According to BLYP, intermetallic TiCu in No. 187 has a cell volume (Z = 1) of 29.97 Å³ and a volume per atom of 14.99 Å³.

According to DFT-LDA, Mo2AlRh in I4/mmm has a volume of the conventional unit cell of 113.8 Å³, a number of atoms in the cell of 8 and a volume per atom of 14.22 Å³.

According to DFT-LDA, HgZn2S2Se in Cm has a conventional cell volume of 258.3 Å³ and a number of formula units Z of 2.

At the GGA-PBEsol level, PTaO2Se2 in No. 6 shows a volume of the unit cell of 116.5 Å³ and a number of formula units Z of 1.